First-principles data

1. Zr3ZnPtNiAl3 [P-6]: MACE-MPA-0 (machine-learned potential) volume of the unit cell 154.3 Å³, number of atoms in the cell 9, volume per atom 17.14 Å³
2. V₆AsN₂ [P312, #149]: PET-OMAD-S (machine-learned potential) unit cell volume (Z = 1) 108.2 Å³
3. ZrSc3InGa [P3m1]: MACE-MPA-0 (machine-learned potential) unit cell volume (Z = 1) 130.5 Å³, volume per atom 21.75 Å³
4. ZrWTeO8 [P2]: DFT-r2SCAN volume of the unit cell 138.3 Å³, number of formula units Z 1
5. V6PtGa [Pm-3]: DFT-HSE06 unit-cell volume (8 atoms) 107.0 Å³
6. PbZnS₂ [P3m1, #156]: PET-OMat-S (machine-learned potential) conventional cell volume 108.2 Å³, number of atoms in the cell 4
7. InGa₃TeSe₂S [Cm, #8]: SevenNet-0+D3(BJ) (machine-learned potential) cell volume V (16 atoms) 424.9 Å³
8. Cs₅ScWO₄(BO₃)₂ [P2₁, #4]: DFT-r2SCAN volume of the conventional unit cell 806.4 Å³, number of formula units Z 2
9. La₂CdSe₄ [I4̄2d, #122]: r2SCAN+rVV10 unit cell volume 730.8 Å³, number of formula units Z 4
10. TiWSi [P4/nmm, #129]: HISS unit cell volume (6 atoms) 91.96 Å³
11. Cd₃SeTe₂ [P6₃mc, #186]: DFT-PBE volume of the unit cell (Z = 2) 408.8 Å³
12. TiPd5 [Cmmm]: DFT-r2SCAN cell volume V (12 atoms) 178.1 Å³, volume per atom 14.84 Å³
13. Zr₃Co [Cmcm, #63]: DFT (LDA) unit-cell volume 295.2 Å³, number of formula units Z 4, volume per atom 18.45 Å³
14. La₃Al₅O₁₂ [Ia3̄d, #230]: DFT-r2SCAN unit cell volume (Z = 8) 1907 Å³
15. TaZr₃C₄ [Pm3̄m, #221]: r2SCAN-L volume of the unit cell 100.1 Å³, number of atoms in the cell 8
16. KLaAsCl [R3m]: DFT-PBEsol unit cell volume (hexagonal axes, 12 atoms) 373.3 Å³
17. Nb3TiO8 [C2/m]: DFT-PBE unit cell volume (24 atoms) 280.7 Å³, volume per atom 11.69 Å³
18. Ta₃W₂Mo [P2/m, #10]: DFT-r2SCAN volume of the conventional unit cell (Z = 1) 100.7 Å³, volume per atom 16.79 Å³
19. Y11MnGa20O48 [C2]: r2SCANh unit cell volume (Z = 2) 1835 Å³, volume per atom 11.47 Å³
20. ordered In₀.₅Ga₀.₅N [P4̄m2, #115]: DFT-PBE cell volume V (4 atoms) 55.79 Å³, volume per atom 13.95 Å³
21. ordered In₀.₀₆₂₅Ga₀.₉₃₇₅As [P3m1, #156]: DFT-r2SCAN volume of the conventional unit cell 738.9 Å³, number of atoms in the cell 32
22. cadmium selenide (CdSe) [P4₂/mnm, #136]: PET-MAD-S 1.6 (machine-learned potential) unit cell volume 242.5 Å³, number of formula units Z 4, volume per atom 30.32 Å³
23. Sn3ZnSeTe3 [Amm2]: DFT-r2SCAN unit cell volume 496.7 Å³, number of formula units Z 2
24. GdOs₂As₂ [P4/nmm, #129]: PBE+U volume of the unit cell 182.6 Å³, number of atoms in the cell 10